First-principles data

Fe₂IrSi (F-43m) / r2SCAN / absolute local spin moment on Ir including SOC: 0.30 Bohr magnetons / total spin magnetic moment with spin-orbit coupling: 5.21 μB per formula unit